{"formula": "(100) MgSn2O5 surface", "sg": "Cmcm", "xc": "DFT (r2SCAN)", "surface formation energy [J m⁻²]": 0.98}
{"formula": "(111) Li2PtH6 surface", "sg": "Fm-3m", "case": "15.3-Å-thick slab", "xc": "hybrid DFT (HSE06)", "surface formation energy [J m⁻²]": 0.14}
{"formula": "(001) Ir2In5 surface", "sg": "C2/c", "case": "3.8-Å-thick slab", "xc": "r2SCAN+SOC", "remark": "doubtful: it includes the strain energy of another functional's geometry", "surface formation energy [J m⁻²]": 0.97}
{"formula": "FePdF6", "sg": "R-3", "case": "(02-21) surface", "xc": "r2SCAN+U", "surface formation energy [J m⁻²]": 0.61}
{"formula": "CrB-type HfAl", "sg": "Cmcm", "case": "(021) surface", "xc": "DFT (r2SCAN)", "surface formation energy [J m⁻²]": 1.98}
{"formula": "(11-20) AuGaS2 surface", "sg": "R-3m", "case": "7.2-Å-thick slab", "xc": "SevenNet-0 (machine-learned potential)", "surface formation energy [J m⁻²]": 0.07}
{"formula": "(001) Na5BrI4 surface", "sg": "I4/mmm", "case": "15.8-Å-thick slab", "xc": "PET-MAD-S 1.6 (machine-learned potential)", "surface formation energy [J m⁻²]": 0.14}
{"formula": "(001) Ca3SiBr2 surface", "sg": "Immm", "xc": "DFT (r2SCAN)", "surface formation energy [J m⁻²]": 0.22}
{"formula": "(11-20) InGa4P5 surface", "sg": "R3m", "case": "3.9-Å-thick slab", "xc": "DFT (r2SCAN)", "surface formation energy [J m⁻²]": 0.65}
{"formula": "(110) rutile VO2 surface", "case": "6.4-Å-thick slab", "xc": "vdW-DF2", "remark": "doubtful: it includes the strain energy of another functional's geometry", "surface formation energy [J m⁻²]": 0.35}
{"formula": "(0001) Bi2MgTe4 surface", "sg": "R-3m", "xc": "DFT (r2SCAN)", "surface formation energy [J m⁻²]": 0.04}
{"formula": "(015) TiIr2 surface", "sg": "Immm", "xc": "DFT (r2SCAN)", "remark": "perhaps lowered by a distortion", "surface formation energy [J m⁻²]": 1.79}
{"formula": "(10-11) HfCo3 surface", "sg": "R-3m", "xc": "DFT (r2SCAN)", "surface formation energy [J m⁻²]": 2.42}
{"formula": "Cs3Eu2F9", "sg": "P-3m1", "case": "(11-20) surface", "xc": "r2SCAN+rVV10", "remark": "perhaps lowered by a distortion", "surface formation energy [J m⁻²]": 0.27}
{"formula": "(321) LuNi7O12 surface", "sg": "Im-3", "xc": "DFT (r2SCAN)", "surface formation energy [J m⁻²]": 1.55}
{"formula": "(10-2) K3Nd(PO4)2 surface", "sg": "P21/m", "xc": "DFT (r2SCAN)", "surface formation energy [J m⁻²]": 0.53}
{"formula": "Zn(NO3)2·2H2O", "sg": "P21/c", "case": "(100) surface, ending in O over H", "xc": "r2SCAN+rVV10", "surface formation energy [J m⁻²]": 0.27}
{"formula": "(100) Li2ZnSe2 surface", "sg": "P-4m2", "xc": "r2SCAN+rVV10", "remark": "may be polar", "surface formation energy [J m⁻²]": 0.58}
{"formula": "(120) Ga3BO6 surface", "sg": "Pnma", "xc": "r2SCAN+rVV10", "surface formation energy [J m⁻²]": 1.74}
{"formula": "(0001) Pd6AuIn8 surface", "sg": "R-3", "case": "11.0-Å-thick slab", "xc": "r2SCAN+SOC", "remark": "doubtful: it includes the strain energy of another functional's geometry", "surface formation energy [J m⁻²]": 0.92}
{"formula": "(3-2-12) Ti4Rh3 surface", "sg": "R-3", "xc": "DFT (r2SCAN)", "surface formation energy [J m⁻²]": 1.92}
{"formula": "(100) Ni2Zn3Si surface", "sg": "Fd-3m", "case": "non-spin-polarized", "xc": "DFT (r2SCAN)", "surface formation energy [J m⁻²]": 1.49}
{"formula": "(100) MgY2Se3 surface", "sg": "I4/mmm", "case": "7.9-Å-thick slab", "xc": "PET-OMat-S (machine-learned potential)", "surface formation energy [J m⁻²]": 0.79}
{"formula": "Sr2P", "sg": "Fd-3m", "case": "(001) surface, 12.5 Å film", "xc": "DFT (r2SCAN)", "surface formation energy [J m⁻²]": 0.45}
{"formula": "(010) KVO3 surface", "sg": "Pbcm", "xc": "r2SCAN+rVV10", "surface formation energy [J m⁻²]": 0.44}
{"formula": "(11-20) Ti2CSb surface", "sg": "R-3m", "case": "8.0-Å-thick slab", "xc": "LDA (VWN)", "remark": "doubtful: it includes the strain energy of another functional's geometry", "surface formation energy [J m⁻²]": 2.10}
{"formula": "NdNi4Cd", "sg": "F-43m", "case": "(100) surface, ending in half a plane of Nd over 2 Ni", "xc": "DFT (r2SCAN)", "surface formation energy [J m⁻²]": 1.65}
{"formula": "(12-31) Y2Ni12P7 surface", "sg": "P-6", "case": "non-spin-polarized", "xc": "DFT (r2SCAN)", "surface formation energy [J m⁻²]": 1.37}
{"formula": "Ta3Ag2", "sg": "I4/mmm", "case": "(110) surface, 9.5 Å film", "xc": "DFT (PBEsol)", "surface formation energy [J m⁻²]": 2.07}
{"formula": "(213) LaOsGe3 surface", "sg": "I4mm", "xc": "DFT (r2SCAN)", "surface formation energy [J m⁻²]": 1.32}
{"formula": "IrAsTe", "sg": "P21/c", "case": "(010) surface, 12.3 Å film", "xc": "SCAN+rVV10", "remark": "doubtful: it includes the strain energy of another functional's geometry", "surface formation energy [J m⁻²]": 1.53}
{"formula": "(01-11) AlVO4 surface", "sg": "P3121", "xc": "DFT (r2SCAN)", "surface formation energy [J m⁻²]": 0.98}